Computed values

GGA-PBE predicts that Fe7Co in Cmmm has a cell volume V of 183.9 Å³, a number of formula units Z of 2 and a volume per atom of 11.50 Å³.
MACE-MPA-0 (machine-learned potential) predicts that Ba3SrNb2O9 in P-3m1 has a unit-cell volume of 246.4 Å³ and a number of atoms in the cell of 15.
r²SCAN predicts that Pt3AgSi6 in R-3m has a unit cell volume (hexagonal axes) of 498.4 Å³, a number of atoms in the cell of 30 and a volume per atom of 16.61 Å³.
r2SCAN+D3(BJ) predicts that MoSe2 in P2_1/m has a cell volume V (Z = 4) of 250.9 Å³ and a volume per atom of 20.91 Å³.
r²SCAN gives Mg4Al6O12Te in I-43m a conventional cell volume (46 atoms) of 656.4 Å³ and a volume per atom of 14.27 Å³.
r²SCAN predicts that TiRhZn2 in Fm-3m has a cell volume V (16 atoms) of 222.7 Å³.
GGA-PBE predicts that HfTaNbZrO8 in Cmm2 has a conventional cell volume of 300.3 Å³, a number of formula units Z of 2 and a volume per atom of 12.51 Å³.
r²SCAN predicts that ZnGeAs2 in R3m has a unit-cell volume (hexagonal axes) of 273.3 Å³ and a number of atoms in the cell of 12.
HSE predicts that ZrAlC2 in P4/mmm has a unit cell volume (Z = 1) of 46.53 Å³.
MACE-MPA-0 (machine-learned potential) gives SrCaHf2O6 in Pmm2 a unit cell volume (10 atoms) of 141.5 Å³.
HSE predicts that Hf2NiSi2 in P4/mbm has a unit cell volume of 155.9 Å³ and a number of formula units Z of 2.
PET-OMat-S (machine-learned potential) predicts that CaAl2Te4 in Cccm has a volume of the conventional unit cell of 910.8 Å³ and a number of formula units Z of 4.